Computed values

Within DFT (PBEsol), AlGaN<sub>2</sub> [P3m1, trigonal] is found to have a volume of the unit cell of 43.68 Å³ and a number of formula units Z of 1.
Ba<sub>2</sub>ZnO<sub>3</sub> [P-3m1, trigonal] was studied in r2SCAN meta-GGA, where its unit-cell volume (6 atoms) equals 101.9 Å³ and its volume per atom equals 16.99 Å³.
Mg2Ru2O7 [I4122] was studied in r2SCAN meta-GGA, where its cell volume V equals 488.4 Å³, its number of atoms in the cell equals 44 and its volume per atom equals 11.10 Å³.
BeCdSi<sub>2</sub>Bi<sub>4</sub> [I-4, tetragonal] was studied in DFT (PBEsol), where its unit cell volume equals 477.0 Å³ and its number of atoms in the cell equals 16.
Rb<sub>2</sub>UTcO<sub>6</sub> [Fm-3m, cubic] was studied in r2SCAN+U, where its unit cell volume (40 atoms) equals 566.0 Å³.
MgCd2ZnO4 [R3m] was studied in DFT (PBEsol), where its cell volume V (hexagonal axes, 24 atoms) equals 332.8 Å³.
Within r2SCAN meta-GGA, Cs<sub>2</sub>RbCdH<sub>5</sub> [I4/mcm, tetragonal] is found to have a volume of the conventional unit cell of 862.6 Å³ and a number of formula units Z of 4.
WCr<sub>2</sub>B<sub>3</sub> [C2/m, monoclinic] was studied in DFT (PBE), where its volume of the unit cell (24 atoms) equals 218.6 Å³ and its volume per atom equals 9.110 Å³.